Calculated properties

According to r²SCAN+rVV10, Cu2MoSe4 (space group I-42m) (at 300 K) has a median phonon MFP for thermal transport of 47 nm, a κ-weighted median phonon speed of 1.8 km s⁻¹ and a median phonon scattering time for heat-carrying modes of 21 ps.

At the r²SCAN+rVV10 level, RbMgI3 (space group Pnma) (T/K = 300) shows a median phonon MFP for thermal transport of 6.6 nm, a κ-weighted median phonon speed of 1.3 km s⁻¹ and a median phonon scattering time for heat-carrying modes of 5.2 ps.